{"formula": "tetragonal Ni3P", "xc": "r2SCAN, with independent particles", "k_film(193 nm)": 1.56, "thin-film refractive index (n) at λ = 193 nm": 1.97}
{"formula": "CaGeN2", "sg": "I-42d", "xc": "r2SCAN with the gap of HSE06, with independent particles", "k_film(193 nm)": 1.28, "thin-film refractive index (n) at λ = 193 nm": 2.89}